According to r²SCAN, Nb2CoSi2 [C2/m] has an EFG V_zz (Co) of 3.87 ×10²¹ V/m², an asymmetry parameter η of the Co EFG tensor of 0.37, a magnitude of C_Q(Co) of 39.3 MHz and a frequency of the uppermost Co NQR line of 8.30 MHz.
According to r2SCAN+U, Mo2FeAgO8 [C2/c] has an EFG V_zz (Ag) of 4.35 ×10²¹ V/m², an asymmetry parameter η of the Ag EFG tensor of 0.55, an EFG V_zz (Fe) of -1.41 ×10²¹ V/m², an asymmetry parameter η of the Fe EFG tensor of 0.79, an EFG V_zz (Mo) of 4.55 ×10²¹ V/m² and an asymmetry parameter η of the Mo EFG tensor of 0.31.
At the r²SCAN level, Nb2LaRb2O7 [Cmcm] shows an EFG V_zz (Rb) of 2.56 ×10²¹ V/m², an asymmetry parameter η of the Rb EFG tensor of 0.22, a magnitude of C_Q(Rb) of 8.25 MHz, a frequency of the uppermost Rb NQR line of 4.16 MHz, an EFG V_zz (La) of -7.14 ×10²¹ V/m² and an asymmetry parameter η of the La EFG tensor of 0.27.
According to r2SCAN+rVV10, AgLa6N3 [P2_1/m] has an EFG V_zz (Ag) of -6.72 ×10²¹ V/m² and an asymmetry parameter η of the Ag EFG tensor of 0.85.
At the r²SCAN level, Y6C2ON2 [C2/m] shows an EFG V_zz (N) of -0.74 ×10²¹ V/m², an asymmetry parameter η of the N EFG tensor of 0.26, a magnitude of C_Q(N) of 0.367 MHz and a frequency of the uppermost N NQR line of 0.299 MHz.
According to r2SCAN+U, WMnLaKO6 [P2_1] has an EFG V_zz (K) of -1.02 ×10²¹ V/m², an asymmetry parameter η of the K EFG tensor of 0.32, a magnitude of C_Q(K) of 1.49 MHz, a frequency of the uppermost K NQR line of 0.757 MHz, an EFG V_zz (La) of -10.5 ×10²¹ V/m² and an asymmetry parameter η of the La EFG tensor of 0.05.
At the r²SCAN level, Zn2Au5Ca5 [C2/m] shows an EFG V_zz (Zn) of 7.49 ×10²¹ V/m², an asymmetry parameter η of the Zn EFG tensor of 0.01, a magnitude of C_Q(Zn) of 22.1 MHz and a frequency of the uppermost Zn NQR line of 6.63 MHz.
At the r²SCAN level, NbPd3Pt4 [I4/mmm] shows an EFG V_zz (Nb) of -3.64 ×10²¹ V/m², an asymmetry parameter η of the Nb EFG tensor of 0.00, a magnitude of C_Q(Nb) of 28.2 MHz and a frequency of the uppermost Nb NQR line of 4.70 MHz.
At the r2SCAN+rVV10 level, NaSbH2Cl8 [C2/m] shows an EFG V_zz (Na) of -0.44 ×10²¹ V/m², an asymmetry parameter η of the Na EFG tensor of 0.05, a magnitude of C_Q(Na) of 1.12 MHz, a frequency of the uppermost Na NQR line of 0.559 MHz, an EFG V_zz (Sb) of -4.01 ×10²¹ V/m² and an asymmetry parameter η of the Sb EFG tensor of 0.04.
According to r²SCAN, AuCu4Sb [F-43m] has an EFG V_zz (Cu) of -5.56 ×10²¹ V/m², an asymmetry parameter η of the Cu EFG tensor of 0.00, a magnitude of C_Q(Cu) of 29.6 MHz, a frequency of the uppermost Cu NQR line of 14.8 MHz, an EFG V_zz (Au) of 0.00 ×10²¹ V/m² and an EFG V_zz (Sb) of 0.00 ×10²¹ V/m².
According to r²SCAN, SnNi2Sr [R-3m] has an EFG V_zz (Sr) of -8.30 ×10²¹ V/m², an asymmetry parameter η of the Sr EFG tensor of 0.00, a magnitude of C_Q(Sr) of 61.2 MHz, a frequency of the uppermost Sr NQR line of 10.2 MHz, an EFG V_zz (Ni) of 3.33 ×10²¹ V/m² and an asymmetry parameter η of the Ni EFG tensor of 0.00.
At the r2SCAN+rVV10 level, C12H13ClN2O [Pmn21] shows an EFG V_zz (O) of -13.8 ×10²¹ V/m², an asymmetry parameter η of the O EFG tensor of 0.42, a magnitude of C_Q(O) of 8.57 MHz, a frequency of the uppermost O NQR line of 2.49 MHz, an EFG V_zz (Cl) of 3.38 ×10²¹ V/m² and an asymmetry parameter η of the Cl EFG tensor of 0.14.
At the r2SCAN+rVV10 level, Ba6NiPt2 [C2/m] shows an EFG V_zz (Ni) of 0.36 ×10²¹ V/m², an asymmetry parameter η of the Ni EFG tensor of 0.87, a magnitude of C_Q(Ni) of 1.41 MHz and a frequency of the uppermost Ni NQR line of 0.788 MHz.
According to r2SCAN+rVV10, Na2Cd2Se2S [C2/m] has an EFG V_zz (Se) of -4.26 ×10²¹ V/m², an asymmetry parameter η of the Se EFG tensor of 0.07, an EFG V_zz (S) of 12.0 ×10²¹ V/m², an asymmetry parameter η of the S EFG tensor of 0.05, a magnitude of C_Q(S) of 20.1 MHz and a frequency of the uppermost S NQR line of 10.0 MHz.
According to r2SCAN+U, Mn2CaSrO6 [Pmc2_1] has an EFG V_zz (Sr) of -3.67 ×10²¹ V/m², an asymmetry parameter η of the Sr EFG tensor of 0.79, a magnitude of C_Q(Sr) of 27.0 MHz, a frequency of the uppermost Sr NQR line of 4.27 MHz, an EFG V_zz (Ca) of -1.70 ×10²¹ V/m² and an asymmetry parameter η of the Ca EFG tensor of 0.78.
At the r²SCAN level, Pd6Ca5Si6 [Im-3m] shows an EFG V_zz (Pd) of -7.65 ×10²¹ V/m², an asymmetry parameter η of the Pd EFG tensor of 0.00, a magnitude of C_Q(Pd) of 122 MHz, a frequency of the uppermost Pd NQR line of 36.6 MHz, an EFG V_zz (Si) of -1.34 ×10²¹ V/m² and an asymmetry parameter η of the Si EFG tensor of 0.00.
According to r²SCAN, InRh2Nd2 [P4/mbm] has an EFG V_zz (Rh) of 8.14 ×10²¹ V/m², an asymmetry parameter η of the Rh EFG tensor of 0.09, an EFG V_zz (In) of 6.80 ×10²¹ V/m², an asymmetry parameter η of the In EFG tensor of 0.00, a magnitude of C_Q(In) of 127 MHz and a frequency of the uppermost In NQR line of 21.2 MHz.
According to r2SCAN+rVV10, SnLi2Cs3I9 [P-3m1] has an EFG V_zz (Li) of 0.115 ×10²¹ V/m², an asymmetry parameter η of the Li EFG tensor of 0.00, a magnitude of C_Q(Li) of 0.111 MHz, a frequency of the uppermost Li NQR line of 0.056 MHz, an EFG V_zz (Sn) of 0.24 ×10²¹ V/m² and an asymmetry parameter η of the Sn EFG tensor of 0.00.
According to r²SCAN, NiScSi2 [Cmcm] has an EFG V_zz (Sc) of 2.51 ×10²¹ V/m², an asymmetry parameter η of the Sc EFG tensor of 0.25, a magnitude of C_Q(Sc) of 13.4 MHz, a frequency of the uppermost Sc NQR line of 2.85 MHz, an EFG V_zz (Ni) of -0.80 ×10²¹ V/m² and an asymmetry parameter η of the Ni EFG tensor of 0.09.
At the r²SCAN level, Cu2PdLa2 [C2/m] shows an EFG V_zz (Pd) of -11.2 ×10²¹ V/m², an asymmetry parameter η of the Pd EFG tensor of 0.81, a magnitude of C_Q(Pd) of 179 MHz and a frequency of the uppermost Pd NQR line of 48.9 MHz.
According to r²SCAN, CrMnCdS4 [Imma] has an EFG V_zz (Cd) of 2.10 ×10²¹ V/m², an asymmetry parameter η of the Cd EFG tensor of 0.12, an EFG V_zz (Mn) of -1.29 ×10²¹ V/m², an asymmetry parameter η of the Mn EFG tensor of 0.21, a magnitude of C_Q(Mn) of 10.3 MHz and a frequency of the uppermost Mn NQR line of 3.05 MHz.
According to r2SCAN+rVV10, C20H12FIO2S [P-1] has an EFG V_zz (S) of -19.7 ×10²¹ V/m², an asymmetry parameter η of the S EFG tensor of 0.17, a magnitude of C_Q(S) of 33.0 MHz, a frequency of the uppermost S NQR line of 16.6 MHz, an EFG V_zz (I) of 109 ×10²¹ V/m² and an asymmetry parameter η of the I EFG tensor of 0.05.
According to r²SCAN, ZrCrCuS4 [P2/m] has an EFG V_zz (Cr) of 1.29 ×10²¹ V/m², an asymmetry parameter η of the Cr EFG tensor of 0.25, a magnitude of C_Q(Cr) of 4.66 MHz, a frequency of the uppermost Cr NQR line of 2.36 MHz, an EFG V_zz (Zr) of 2.37 ×10²¹ V/m² and an asymmetry parameter η of the Zr EFG tensor of 0.23.
According to r²SCAN, BaNbF6 [C2/m] has an EFG V_zz (Ba) of 8.70 ×10²¹ V/m², an asymmetry parameter η of the Ba EFG tensor of 0.55, a magnitude of C_Q(Ba) of 49.7 MHz, a frequency of the uppermost Ba NQR line of 26.0 MHz, an EFG V_zz (Nb) of 12.8 ×10²¹ V/m² and an asymmetry parameter η of the Nb EFG tensor of 0.61.